At the PBEsol level, Co1 Pd1 Pt1 Si3 in P4mm, No. 99 shows a unit-cell volume of 77.20 Å³ and a number of formula units Z of 1.

According to r2SCAN, As1 Hf1 Pt5 in P4/mmm, No. 123 has a unit cell volume (Z = 1) of 115.8 Å³ and a volume per atom of 16.54 Å³.

According to revPBE, full-Heusler Ru2MnSi has a unit cell volume (16 atoms) of 209.0 Å³.

According to r2SCAN+D3(BJ), CaAl2SnO6 in P-3m1 has a unit cell volume of 112.2 Å³ and a number of formula units Z of 1.